Simulation summary

- CuZnAsSe₄ [I-4, No. 82]: r2SCAN meta-GGA heat of formation -0.30 eV per atom
- anatase-type SnO₂, (110) face, t_film = 4.3 Å: DFT (PBEsol) avg. NN distance r_NN 1.981 Å, z_max − z_min of the slab's atomic positions 3.110 Å, shortest interatomic distance 1.960 Å